Simulation summary

Q: What does DFT-PBEsol give for Mn2FePb3 (Cmmm)?
A: The total spin moment is 6.44 μB per formula unit.

Task: estimate the DFT-r2SCAN result for orthorhombic RhSn11O24 (Pmmm).
Answer: magnetic moment per formula unit 0.00 μB

Task: estimate the r2SCAN+rVV10 result for triclinic AuAsI (P-1).
Answer: net moment 0.00 μB per formula unit

Task: estimate the r2SCAN+rVV10 result for Be3SiSb2Te2 (P-4m2).
Answer: magnetic moment 0.00 μB per formula unit

Task: estimate the DFT-r2SCAN result for monoclinic TeSe2 (C2).
Answer: magnetic moment per formula unit 0.00 μB

Task: estimate the DFT-PBE result for KNiF3 (P4/mmm).
Answer: magnetic moment 0.00 μB per formula unit

Task: estimate the DFT-PBE result for cubic Dy3Au3Sb4 (I-43d) (remark: 4f moments left out).
Answer: total magnetic moment 0.00 μB/formula unit

Task: estimate the DFT-r2SCAN result for trigonal Mn3ReO8 (P-3m1).
Answer: magnetic moment 0.00 μB per formula unit

Q: What does DFT-r2SCAN give for orthorhombic LaYSi2 (Amm2)?
A: The magnetic moment is 0.00 μB/formula unit.

Task: estimate the DFT (LDA) result for β-Cu2P2O7 (C2/m) (remark: other calculations of this phase find no net moment).
Answer: total spin moment per formula unit 1.60 μB

Q: What does PBE+U give for trigonal Rb2LiFeF6 (P-3m1) (remark: other calculations of this phase find no net moment)?
A: The net moment is 5.0 μB/formula unit.

Task: estimate the DFT-HSE06 result for tetragonal Fe6Cu3PdIr2 (P4/mmm) (remark: another spin order may be lower).
Answer: magnetic moment per formula unit 19.60 μB

Task: estimate the DFT-r2SCAN result for rhombohedral Hf2Zr2Hg2C3 (R-3m).
Answer: net moment 0.00 μB/formula unit

Task: estimate the DFT-r2SCAN result for BaAuIn (P63/mmc).
Answer: net magnetic moment 0.00 μB/formula unit

Task: estimate the r2SCAN+SOC result for trigonal TaMoS3Te (P3m1) (remark: doubtful: a missing or small moment may come from starting with too little spin, or none).
Answer: magnetic moment 0.01 μB/formula unit

Task: estimate the DFT-r2SCAN result for monoclinic Na3BiO4 (P2/c).
Answer: net moment per formula unit 0.00 μB

Q: What does DFT-r2SCAN give for orthorhombic TaNiP2 (Pnma)?
A: The net magnetic moment per formula unit is 0.00 μB.

Q: What does r2SCAN+rVV10 give for monoclinic RbAgSiTe3 (C2/m)?
A: The net moment is 0.00 μB per formula unit.

Q: What does DFT-r2SCAN give for cubic MgZr3N (Pm-3m)?
A: The net magnetic moment is 0.00 μB/formula unit.

Task: estimate the DFT-r2SCAN result for Co3GeAs2 (Pnma).
Answer: magnetic moment per formula unit 0.00 μB

Task: estimate the DFT-r2SCAN result for orthorhombic SrMgGe (Pnma).
Answer: net moment 0.00 μB/formula unit

Task: estimate the DFT-HSE06 result for tetragonal LLF (I41/a).
Answer: total magnetic moment 0.00 μB per formula unit

Q: What does r2SCAN+rVV10 give for monoclinic Ba6Te5 (C2/m)?
A: The total spin moment is 0.9 μB per formula unit.

Task: estimate the DFT-r2SCAN result for orthorhombic CaMgS2 (Pmmn).
Answer: magnetic moment per formula unit 0.00 μB